{"formula": "MoNb2Ti3B4", "sg": "Amm2", "xc": "DFT-r2SCAN", "intraband plasma frequency [eV]": 3.85, "root mean square (RMS) electron velocity on the Fermi surface [×10⁵ m/s]": 3.49, "ρ0 × λ [×10⁻¹⁶ Ω m²]": 12.2, "ħω_p,min [eV]": 3.36, "max. plasma freq. [eV]": 4.58, "resistivity scaling figure of merit ρλ for the best axis [×10⁻¹⁶ Ω m²]": 8.85}
{"formula": "Sc8CAs3Se4", "sg": "R-3m", "xc": "DFT-r2SCAN", "intraband plasma frequency [eV]": 3.69, "root mean square (RMS) electron velocity on the Fermi surface [×10⁵ m/s]": 5.17, "ρ0 × λ [×10⁻¹⁶ Ω m²]": 19.3, "ħω_p,min [eV]": 3.35, "max. plasma freq. [eV]": 3.84, "resistivity scaling figure of merit ρλ for the best axis [×10⁻¹⁶ Ω m²]": 17.8}
{"formula": "NiSiTe", "sg": "Pca2_1", "xc": "DFT-r2SCAN", "intraband plasma frequency [eV]": 1.48, "root mean square (RMS) electron velocity on the Fermi surface [×10⁵ m/s]": 3.50, "ρ0 × λ [×10⁻¹⁶ Ω m²]": 81.7, "ħω_p,min [eV]": 1.38, "max. plasma freq. [eV]": 1.62, "resistivity scaling figure of merit ρλ for the best axis [×10⁻¹⁶ Ω m²]": 66.2}
{"formula": "InZn2Pd5Ca2", "sg": "P4/mbm", "xc": "DFT-r2SCAN", "intraband plasma frequency [eV]": 4.10, "root mean square (RMS) electron velocity on the Fermi surface [×10⁵ m/s]": 6.22, "ρ0 × λ [×10⁻¹⁶ Ω m²]": 19.5, "ħω_p,min [eV]": 3.37, "max. plasma freq. [eV]": 5.26, "resistivity scaling figure of merit ρλ for the best axis [×10⁻¹⁶ Ω m²]": 13.1}
{"formula": "Sn4Pd3MnLa2", "sg": "P-4m2", "xc": "DFT-r2SCAN", "intraband plasma frequency [eV]": 3.65, "root mean square (RMS) electron velocity on the Fermi surface [×10⁵ m/s]": 5.47, "ρ0 × λ [×10⁻¹⁶ Ω m²]": 21.4, "ħω_p,min [eV]": 1.16, "max. plasma freq. [eV]": 4.40, "resistivity scaling figure of merit ρλ for the best axis [×10⁻¹⁶ Ω m²]": 15.0}
{"formula": "Zn7Ag2La3", "sg": "R-3m", "xc": "DFT-r2SCAN", "intraband plasma frequency [eV]": 3.56, "root mean square (RMS) electron velocity on the Fermi surface [×10⁵ m/s]": 4.17, "ρ0 × λ [×10⁻¹⁶ Ω m²]": 17.1, "ħω_p,min [eV]": 3.44, "max. plasma freq. [eV]": 3.63, "resistivity scaling figure of merit ρλ for the best axis [×10⁻¹⁶ Ω m²]": 16.7}
{"formula": "V3Br7Cl", "sg": "P3m1", "xc": "r²SCAN+U+rVV10", "intraband plasma frequency [eV]": 0.89, "root mean square (RMS) electron velocity on the Fermi surface [×10⁵ m/s]": 1.08, "ρ0 × λ [×10⁻¹⁶ Ω m²]": 75.5, "ħω_p,min [eV]": 0.07, "max. plasma freq. [eV]": 1.08, "resistivity scaling figure of merit ρλ for the best axis [×10⁻¹⁶ Ω m²]": 50.7}
{"formula": "La3PtTe2", "sg": "I4/mmm", "xc": "r²SCAN+rVV10", "intraband plasma frequency [eV]": 2.39, "root mean square (RMS) electron velocity on the Fermi surface [×10⁵ m/s]": 2.65, "ρ0 × λ [×10⁻¹⁶ Ω m²]": 27.6, "ħω_p,min [eV]": 1.38, "max. plasma freq. [eV]": 2.76, "resistivity scaling figure of merit ρλ for the best axis [×10⁻¹⁶ Ω m²]": 21.5}
{"formula": "Ti2Ni4GaAl", "sg": "P-3m1", "xc": "DFT-r2SCAN", "intraband plasma frequency [eV]": 4.04, "root mean square (RMS) electron velocity on the Fermi surface [×10⁵ m/s]": 3.46, "ρ0 × λ [×10⁻¹⁶ Ω m²]": 11.1, "ħω_p,min [eV]": 3.27, "max. plasma freq. [eV]": 4.37, "resistivity scaling figure of merit ρλ for the best axis [×10⁻¹⁶ Ω m²]": 9.70}
{"formula": "Cu2Ti", "sg": "Cmcm", "xc": "DFT-r2SCAN", "intraband plasma frequency [eV]": 3.05, "root mean square (RMS) electron velocity on the Fermi surface [×10⁵ m/s]": 4.00, "ρ0 × λ [×10⁻¹⁶ Ω m²]": 21.8, "ħω_p,min [eV]": 2.01, "max. plasma freq. [eV]": 4.03, "resistivity scaling figure of merit ρλ for the best axis [×10⁻¹⁶ Ω m²]": 12.7}
{"formula": "Os2YSi2", "sg": "I4/mmm", "xc": "DFT-r2SCAN", "intraband plasma frequency [eV]": 4.77, "root mean square (RMS) electron velocity on the Fermi surface [×10⁵ m/s]": 5.34, "ρ0 × λ [×10⁻¹⁶ Ω m²]": 12.1, "ħω_p,min [eV]": 4.36, "max. plasma freq. [eV]": 5.51, "resistivity scaling figure of merit ρλ for the best axis [×10⁻¹⁶ Ω m²]": 9.28}
{"formula": "Al12Zn3Pd", "sg": "P4/mmm", "xc": "DFT-r2SCAN", "intraband plasma frequency [eV]": 8.59, "root mean square (RMS) electron velocity on the Fermi surface [×10⁵ m/s]": 11.1, "ρ0 × λ [×10⁻¹⁶ Ω m²]": 7.97, "ħω_p,min [eV]": 7.25, "max. plasma freq. [eV]": 9.18, "resistivity scaling figure of merit ρλ for the best axis [×10⁻¹⁶ Ω m²]": 7.22}
{"formula": "TlNiO3", "sg": "Pnma", "xc": "r²SCAN+U", "intraband plasma frequency [eV]": 2.14, "root mean square (RMS) electron velocity on the Fermi surface [×10⁵ m/s]": 3.70, "ρ0 × λ [×10⁻¹⁶ Ω m²]": 41.7, "ħω_p,min [eV]": 2.09, "max. plasma freq. [eV]": 2.20, "resistivity scaling figure of merit ρλ for the best axis [×10⁻¹⁶ Ω m²]": 40.4}
{"formula": "PbZn5La2", "sg": "Cmcm", "xc": "DFT-r2SCAN", "intraband plasma frequency [eV]": 2.79, "root mean square (RMS) electron velocity on the Fermi surface [×10⁵ m/s]": 3.68, "ρ0 × λ [×10⁻¹⁶ Ω m²]": 27.0, "ħω_p,min [eV]": 1.90, "max. plasma freq. [eV]": 3.65, "resistivity scaling figure of merit ρλ for the best axis [×10⁻¹⁶ Ω m²]": 16.6}
{"formula": "Pd6SnAs", "sg": "P4/mmm", "xc": "DFT-r2SCAN", "intraband plasma frequency [eV]": 3.22, "root mean square (RMS) electron velocity on the Fermi surface [×10⁵ m/s]": 3.68, "ρ0 × λ [×10⁻¹⁶ Ω m²]": 18.6, "ħω_p,min [eV]": 3.03, "max. plasma freq. [eV]": 3.31, "resistivity scaling figure of merit ρλ for the best axis [×10⁻¹⁶ Ω m²]": 17.1}
{"formula": "LaEuAu2", "sg": "P21/m", "xc": "DFT-r2SCAN", "intraband plasma frequency [eV]": 2.43, "root mean square (RMS) electron velocity on the Fermi surface [×10⁵ m/s]": 2.77, "ρ0 × λ [×10⁻¹⁶ Ω m²]": 25.3, "ħω_p,min [eV]": 2.33, "max. plasma freq. [eV]": 2.56, "resistivity scaling figure of merit ρλ for the best axis [×10⁻¹⁶ Ω m²]": 22.4}
{"formula": "Al3Sc2Si2", "sg": "C2/m", "xc": "DFT-r2SCAN", "intraband plasma frequency [eV]": 4.42, "root mean square (RMS) electron velocity on the Fermi surface [×10⁵ m/s]": 6.66, "ρ0 × λ [×10⁻¹⁶ Ω m²]": 17.6, "ħω_p,min [eV]": 4.09, "max. plasma freq. [eV]": 4.73, "resistivity scaling figure of merit ρλ for the best axis [×10⁻¹⁶ Ω m²]": 16.2}
{"formula": "AuRu2La6", "sg": "C2/m", "xc": "DFT-r2SCAN", "intraband plasma frequency [eV]": 2.98, "root mean square (RMS) electron velocity on the Fermi surface [×10⁵ m/s]": 3.25, "ρ0 × λ [×10⁻¹⁶ Ω m²]": 19.3, "ħω_p,min [eV]": 2.85, "max. plasma freq. [eV]": 3.08, "resistivity scaling figure of merit ρλ for the best axis [×10⁻¹⁶ Ω m²]": 18.9}
{"formula": "Sn5PdAs4", "sg": "I4/mmm", "xc": "DFT-r2SCAN", "intraband plasma frequency [eV]": 6.42, "root mean square (RMS) electron velocity on the Fermi surface [×10⁵ m/s]": 9.62, "ρ0 × λ [×10⁻¹⁶ Ω m²]": 12.3, "ħω_p,min [eV]": 4.99, "max. plasma freq. [eV]": 7.03, "resistivity scaling figure of merit ρλ for the best axis [×10⁻¹⁶ Ω m²]": 10.5}
{"formula": "Sn2Au3Sr", "sg": "C2/m", "xc": "DFT-r2SCAN", "intraband plasma frequency [eV]": 4.07, "root mean square (RMS) electron velocity on the Fermi surface [×10⁵ m/s]": 6.87, "ρ0 × λ [×10⁻¹⁶ Ω m²]": 21.8, "ħω_p,min [eV]": 3.35, "max. plasma freq. [eV]": 4.42, "resistivity scaling figure of merit ρλ for the best axis [×10⁻¹⁶ Ω m²]": 19.1}
{"formula": "Cu2YSr", "sg": "P4/mmm", "xc": "DFT-r2SCAN", "intraband plasma frequency [eV]": 4.64, "root mean square (RMS) electron velocity on the Fermi surface [×10⁵ m/s]": 4.61, "ρ0 × λ [×10⁻¹⁶ Ω m²]": 11.1, "ħω_p,min [eV]": 4.02, "max. plasma freq. [eV]": 4.93, "resistivity scaling figure of merit ρλ for the best axis [×10⁻¹⁶ Ω m²]": 9.98}
{"formula": "MnGe (manganese monogermanide)", "sg": "P6_3/mmc", "xc": "DFT-r2SCAN", "intraband plasma frequency [eV]": 5.70, "root mean square (RMS) electron velocity on the Fermi surface [×10⁵ m/s]": 8.71, "ρ0 × λ [×10⁻¹⁶ Ω m²]": 13.8, "ħω_p,min [eV]": 5.14, "max. plasma freq. [eV]": 5.97, "resistivity scaling figure of merit ρλ for the best axis [×10⁻¹⁶ Ω m²]": 12.7}
{"formula": "La6Si2Sb", "sg": "Immm", "xc": "DFT-r2SCAN", "intraband plasma frequency [eV]": 1.62, "root mean square (RMS) electron velocity on the Fermi surface [×10⁵ m/s]": 2.09, "ρ0 × λ [×10⁻¹⁶ Ω m²]": 42.1, "ħω_p,min [eV]": 1.53, "max. plasma freq. [eV]": 1.71, "resistivity scaling figure of merit ρλ for the best axis [×10⁻¹⁶ Ω m²]": 37.9}
{"formula": "InSr6Si2", "sg": "Immm", "xc": "DFT-r2SCAN", "intraband plasma frequency [eV]": 1.95, "root mean square (RMS) electron velocity on the Fermi surface [×10⁵ m/s]": 2.97, "ρ0 × λ [×10⁻¹⁶ Ω m²]": 52.1, "ħω_p,min [eV]": 0.77, "max. plasma freq. [eV]": 2.66, "resistivity scaling figure of merit ρλ for the best axis [×10⁻¹⁶ Ω m²]": 36.2}
{"formula": "TlTh", "sg": "Pbcm", "xc": "DFT-r2SCAN", "intraband plasma frequency [eV]": 1.84, "root mean square (RMS) electron velocity on the Fermi surface [×10⁵ m/s]": 2.17, "ρ0 × λ [×10⁻¹⁶ Ω m²]": 34.2, "ħω_p,min [eV]": 1.24, "max. plasma freq. [eV]": 2.35, "resistivity scaling figure of merit ρλ for the best axis [×10⁻¹⁶ Ω m²]": 21.7}
{"formula": "Ta2Mo4Ga3C3", "sg": "C2/c", "xc": "DFT-r2SCAN", "intraband plasma frequency [eV]": 3.54, "root mean square (RMS) electron velocity on the Fermi surface [×10⁵ m/s]": 3.23, "ρ0 × λ [×10⁻¹⁶ Ω m²]": 14.2, "ħω_p,min [eV]": 1.92, "max. plasma freq. [eV]": 4.26, "resistivity scaling figure of merit ρλ for the best axis [×10⁻¹⁶ Ω m²]": 10.3}
{"formula": "ScCrMnC2", "sg": "C2/m", "xc": "DFT-r2SCAN", "intraband plasma frequency [eV]": 2.22, "root mean square (RMS) electron velocity on the Fermi surface [×10⁵ m/s]": 2.61, "ρ0 × λ [×10⁻¹⁶ Ω m²]": 27.9, "ħω_p,min [eV]": 1.20, "max. plasma freq. [eV]": 3.29, "resistivity scaling figure of merit ρλ for the best axis [×10⁻¹⁶ Ω m²]": 12.9}
{"formula": "AlSc2CaO", "sg": "P4/mmm", "xc": "DFT-r2SCAN", "intraband plasma frequency [eV]": 2.89, "root mean square (RMS) electron velocity on the Fermi surface [×10⁵ m/s]": 3.45, "ρ0 × λ [×10⁻¹⁶ Ω m²]": 20.5, "ħω_p,min [eV]": 2.63, "max. plasma freq. [eV]": 3.02, "resistivity scaling figure of merit ρλ for the best axis [×10⁻¹⁶ Ω m²]": 18.2}
{"formula": "Pt9RuMn2", "sg": "P4/mmm", "xc": "DFT-r2SCAN", "intraband plasma frequency [eV]": 5.09, "root mean square (RMS) electron velocity on the Fermi surface [×10⁵ m/s]": 4.73, "ρ0 × λ [×10⁻¹⁶ Ω m²]": 10.4, "ħω_p,min [eV]": 4.32, "max. plasma freq. [eV]": 5.44, "resistivity scaling figure of merit ρλ for the best axis [×10⁻¹⁶ Ω m²]": 9.22}
{"formula": "PtNb4Ti4", "sg": "Fmmm", "xc": "DFT-r2SCAN", "intraband plasma frequency [eV]": 2.53, "root mean square (RMS) electron velocity on the Fermi surface [×10⁵ m/s]": 2.07, "ρ0 × λ [×10⁻¹⁶ Ω m²]": 18.1, "ħω_p,min [eV]": 2.39, "max. plasma freq. [eV]": 2.66, "resistivity scaling figure of merit ρλ for the best axis [×10⁻¹⁶ Ω m²]": 16.2}
{"formula": "AlTi2Si3", "sg": "Amm2", "xc": "DFT-r2SCAN", "intraband plasma frequency [eV]": 3.29, "root mean square (RMS) electron velocity on the Fermi surface [×10⁵ m/s]": 4.31, "ρ0 × λ [×10⁻¹⁶ Ω m²]": 22.2, "ħω_p,min [eV]": 2.61, "max. plasma freq. [eV]": 4.20, "resistivity scaling figure of merit ρλ for the best axis [×10⁻¹⁶ Ω m²]": 15.2}
{"formula": "Al4PtLaGe2", "sg": "R-3m", "xc": "DFT-r2SCAN", "intraband plasma frequency [eV]": 3.40, "root mean square (RMS) electron velocity on the Fermi surface [×10⁵ m/s]": 7.06, "ρ0 × λ [×10⁻¹⁶ Ω m²]": 31.9, "ħω_p,min [eV]": 2.33, "max. plasma freq. [eV]": 3.83, "resistivity scaling figure of merit ρλ for the best axis [×10⁻¹⁶ Ω m²]": 25.3}